First-principles data

1. Au₃PSe₄ (space group I4̄2m): vdW-DF3-opt1 conventional cell volume 391.1 Å³, number of formula units Z 2
2. Fe₂CoPt (space group Immm): EAM (force field) conventional cell volume (8 atoms) 92.22 Å³, volume per atom 11.53 Å³
3. Co₃O₃(OH) (space group Pm): r2SCAN+U conventional cell volume 75.12 Å³, number of atoms in the cell 8, volume per atom 9.390 Å³
4. ZrW2S5Se (space group Cm): optPBE-vdW conventional cell volume 379.3 Å³, number of atoms in the cell 18, volume per atom 21.07 Å³
5. BS (space group P3̄m1): r2SCAN+D3(BJ) conventional cell volume 55.35 Å³, number of atoms in the cell 4, volume per atom 13.84 Å³
6. Th5CdAlAs3 (space group Amm2): r2SCAN conventional cell volume 557.0 Å³, number of atoms in the cell 20, volume per atom 27.85 Å³
7. V₅InB₂ (space group Immm): MACE-MPA-0 (machine-learned potential) conventional cell volume 207.1 Å³, number of atoms in the cell 16
8. KNaMgSnSe₄ (space group P4̄2c): r2SCAN+rVV10 conventional cell volume (16 atoms) 414.9 Å³
9. Zr₃NiLiCuAl₃ (space group P6̄2c): MACE-MPA-0 (machine-learned potential) conventional cell volume 297.7 Å³, number of formula units Z 2
10. SrPd₂P₂ (space group Fmmm): AM05 conventional cell volume (20 atoms) 344.8 Å³
11. Co₄CdSi₃ (space group R3): PET-OMat-S (machine-learned potential) conventional cell volume (hexagonal axes, Z = 3) 291.9 Å³
12. CsH₂I (space group Pmmn): PET-MAD-S 1.6+D3(BJ) (machine-learned potential) conventional cell volume (Z = 2) 244.2 Å³
13. K₂NaHfOF₅ (space group I4mm): HSE06 conventional cell volume (20 atoms) 319.5 Å³, volume per atom 15.97 Å³
14. Cd₄HgTe₂Se₃ (space group Cm): r2SCAN conventional cell volume 630.6 Å³, number of formula units Z 2
15. MgPt₂Si₂ (space group C2/m): HSE12 conventional cell volume (10 atoms) 163.4 Å³
16. Nd3NiGaSe7 (space group P63): r2SCAN conventional cell volume 595.4 Å³, number of atoms in the cell 24
17. Hf3ZrZn2In2 (space group I4mm): r2SCAN+rVV10 conventional cell volume (16 atoms) 310.3 Å³
18. Ni (space group Im-3m): SevenNet-0 (machine-learned potential) conventional cell volume (2 atoms) 21.72 Å³, volume per atom 10.86 Å³
19. CrFeF₆ (space group R3̄): r2SCAN (remark: not the ground state) conventional cell volume (hexagonal axes, Z = 3) 294.9 Å³, volume per atom 12.29 Å³
20. GdAgGa₂Al (space group I4̄m2): PBEsol conventional cell volume 187.3 Å³, number of formula units Z 2
21. WMo₂CrN₄ (space group P6̄m2): PBEsol conventional cell volume (8 atoms) 75.18 Å³
22. ScHS (space group P6̄m2): r2SCAN+rVV10 conventional cell volume (3 atoms) 37.05 Å³
23. Cd2MgN2 (space group I4/mmm): MACE-MPA-0 (machine-learned potential) conventional cell volume (Z = 2) 152.5 Å³
24. RbTcHCl₆ (space group P1): r2SCAN+rVV10 conventional cell volume 214.3 Å³, number of formula units Z 1, volume per atom 23.81 Å³